First-principles data

r2SCAN gives NiSmSrO4 [I4mm] an energy above competing phases of -10 meV/atom and a states at Fermi level of 0.08 per eV per atom.

HSE06 predicts that Cs3Rb2AuBi2 [R-3m] has a calculated least direct gap of 1.46 eV, a calculated band gap with spin-orbit coupling of 0.67 eV and a calculated least direct gap with spin-orbit coupling of 1.06 eV.

r2SCAN+rVV10 gives a-ZrYON (19.8 at.% Zr, 16.9 at.% Y, 60.2 at.% O and 3.2 at.% N) (remark: a learned potential made the glass; this method failed its lab check; its conductivities tend to be low) a Allen-Feldman thermal conductivity (100 K) of 0.489 W/(m K), a Allen-Feldman thermal conductivity (150 K) of 0.679 W/(m K), a Allen-Feldman thermal conductivity (200 K) of 0.807 W/(m K), a Allen-Feldman thermal conductivity (250 K) of 0.894 W/(m K), a Allen-Feldman thermal conductivity (400 K) of 1.02 W/(m K) and a Allen-Feldman thermal conductivity (500 K) of 1.06 W/(m K).

r2SCAN gives Cu2ZrF8 [I222] a magnetic moment of 0.00 μB per atom.

r2SCAN gives Ag5Pd2Ba4 [P2/m] a mean Bader charge (Ba) of 1.24 e, a mean Bader charge (Pd) of -0.89 e and a mean Bader charge (Ag) of -0.64 e.

r2SCAN with spin–orbit coupling gives AlGaO2 [R-3m] (remark: The undoped crystal's own electrons and holes change the coefficient by 10 μV/K or more up to 10¹⁹ per cm³ at 300 K, up to 10²⁰ at 600 K and up to 10²⁰ at 900 K, and the second set's often at heavier doping and lower temperature too. Those values hang on the overlap, and on giving electrons and holes the same relaxation time. r2SCAN can close a real gap. HSE06 gives these bands a gap of 0.08 eV) a undoped Seebeck coefficient with scattering by density of states (300 K) of 113 μV/K, a undoped Seebeck coefficient with scattering by density of states (600 K) of 94 μV/K and a undoped Seebeck coefficient with scattering by density of states (900 K) of 79 μV/K.

HISS predicts that Cu2WTi3 [P4/mmm] has a density of states within about 0.2 eV of the Fermi level of 0.824 states/eV per atom.

r2SCAN with HSE06 band edges predicts that a Mg_Al center in Al3CuP2Se2 [P-4m2] (2f site at (0.5, 0.5, 0.26), at the chemical potential limit giving the lowest defect formation energy) has a formation energy with Fermi level in mid gap of 0.94 eV.

r2SCAN gives AlPdCu2 [F-43m] an electrons per atom (filled shells, Cu 3d) of 9.8, a band centre from the Fermi level (filled shells, Cu 3d) of -3.14 eV, an electrons per atom (filled shells, Pd 4d) of 9.4, a band centre from the Fermi level (filled shells, Pd 4d) of -3.82 eV, an electrons per atom (filled shells, Al 3p) of 2.6 and a band centre from the Fermi level (filled shells, Al 3p) of -3.84 eV.

revPBE+D3 gives wurtzite AlN [P63mc] a static dielectric constant of 8.5. As measured, AlN (P63mc) has a static permittivity of 8.5 (wurtzite, 300 K).

r2SCAN+U and HSE06 gives PbMn(SO4)2 [P43212] (remark: signs depend on the cell's orientation) a piezoelectric stress coefficient (e14) of 0.07 C/m².

r2SCAN+rVV10 gives UTl2Cl5F [Cm] an energy above hull of 39 meV/atom, a cohesive energy of 4.02 eV/atom, a density of 5.55 g/cm³ and a formation energy with spin-orbit coupling of -1.957 eV/atom.

LDA gives LaZrSi3 [P63/mmc] (on the lattice of LaTaSi3) a calculated band gap of 0.00 eV.

HSE06 gives Mo5KO13 [P2_1] a calculated band gap of 0.56 eV.

r2SCAN predicts that an yttrium orthotantalate(001) slab [P2_1/c] (O-terminated, with O and YTa beneath) has an outer atoms move out from slab middle (O) of -0.21 Å.

r2SCAN gives ZnCuZr2 [P4/mmm] an absorption of a small sphere in water (400 to 700 nm) of 17 μm²/μm³ and an absorption of a small sphere in water (700 to 1350 nm) of 5.0 μm²/μm³.